DFT (r2SCAN) gives orthorhombic Co₁₁SmTi in Imm2 a ρ_calc of 8.62 g/cm³, an E_compound − E_competing phases of 9 meV atom⁻¹ and a total DOS at the Fermi energy of 0.73 per eV per atom.